Computed values

compound  symmetry  functional  result
MgReN2  P63/mmc  r²SCAN  unit-cell volume 78.11 Å³; number of atoms in the cell 8; volume per atom 9.764 Å³
TlPb3  Fm-3m  PBE  volume of the conventional unit cell (16 atoms) 511.4 Å³
rhombohedral LuAgSe<sub>2</sub>  R-3m, rhombohedral  r²SCAN  unit-cell volume (hexagonal axes) 1183 Å³; number of formula units Z 12
trigonal Bi<sub>2</sub>VTe<sub>5</sub>  P-3m1, trigonal  r²SCAN+rVV10  unit cell volume 764.2 Å³; number of atoms in the cell 24